Computed values

When C11H16ClN3O6S2 (P-1) is calculated with r2SCAN+rVV10, the enthalpy of formation is -0.34 eV atom⁻¹.
When V3TiO8 (P1) is calculated with r2SCAN+U, the elastic modulus c11 is 250 GPa, the elastic modulus c12 is 109 GPa, the elastic modulus c13 is 121 GPa, the elastic modulus c22 is 249 GPa, the elastic modulus c23 is 154 GPa and the elastic modulus c33 is 269 GPa.
We ran r2SCAN+rVV10 shifted to the HSE06 gap on NbHSeS (R3m) and found that its calculated E_onset − E_g is 0.53 eV, its optical absorption edge at 10 μm⁻¹ (direct transitions only) is 2.92 eV, its absorption coefficient at 589 nm from direct transitions is 0.00 per μm and its photovoltaic efficiency limit of a 0.5 μm film from direct optical transitions is 7.3 %.
We ran r²SCAN on ZnRuFeMo (F-43m) and found that its unscreened Drude ħω_p is 2.38 eV, its lowest plasmon energy is 15.85 eV, its opaque-surface solar absorptance α_sol is 38 %, its visible light transmission (VLT) through a 10 nm film is 13 % and its mean ε2 over 800–2500 nm (interband only, no Drude term) is 55.
We ran HSE06+D3(BJ) on C4N5Se3 (P-1) (at 4.5 GPa) and found that its mean atomic volume is 12.3 Å³ per atom.
When Al7Ag5 (Pm) is calculated with r²SCAN, the real part of the dielectric constant at a wavelength of 633 nm is -22 and the imaginary dielectric function ε_2(633 nm) is 23.
We ran r²SCAN on SrNb2O6 (P21/c) (at 600 K) and found that its κ_L,a is 3.0 W/m-K, its lattice thermal conductivity along [010] is 2.1 W/m-K and its κ_L,c is 2.2 W/m-K.
When NbBiSe (C2/m) is calculated with r²SCAN, the bulk elastic modulus is 63 GPa.
We ran r²SCAN on ordered Mg0.5Cd0.5O (R-3m) and found that its electron-phonon contribution to the band gap temperature coefficient at room temperature (fixed lattice) is -0.50 meV/K, its electron-phonon zero-point renormalization of the band gap (fixed lattice) is -364 meV and its electron-phonon renormalization of the band gap at room temperature (fixed lattice) is -433 meV.
We ran r2SCAN+rVV10 shifted to the HSE06 gap on Cs5SiAs3 (Pnma) and found that its n(0) is 2.53, its ε_inf is 6.39, its index of refraction n for 589 nm light is 3.18, its birefringence in the long-wavelength limit is 0.421, its birefringence value (Δn) at λ = 589 nm is 1.081 and its optical absorption edge at 1 μm⁻¹ (direct transitions only) is 1.57 eV.
We ran r²SCAN on Fe2Mn2Ni2Zn2Sm4Ba4O21 (P-4m2) and found that its enthalpy of formation is -2.55 eV atom⁻¹.
We ran r²SCAN on a Ta2RuO7F(100) slab (Cmmm) and found that its surface ionization potential is 6.91 eV.
When NiAl(110) on ZrO2(111) (baddeleyite structure) is calculated with r2SCAN+rVV10 (remark: this method failed a lab check: a work of adhesion's change between two substrates), the work of interfacial separation per unit area is 1.16 J/m2, the min(W_sep, 2γ_metal) is 1.16 J/m2 and the θ_c is 115 deg.
We ran HSE06 on a disordered solid solution of HfSe2.25S0.75 (P21/m) and found that its calculated E_g (with SOC) is 1.16 eV, its calculated smallest direct band-gap energy E_g,dir is 1.54 eV and its calculated bandgap bowing coefficient b is 0.45 eV.
When Ag2BaTe2Se6 (P-1) is calculated with r2SCAN+rVV10, the hole effective mass at 4° from [110] is 0.27 m_e, the hole effective mass at 16° from [1−1−1] is 0.49 m_e and the hole effective mass at 21° from [1−11] is 1.4 m_e.
When Pu2K3O7 (Cmc21) is calculated with r2SCAN+U, the calculated E_gap is 1.27 eV.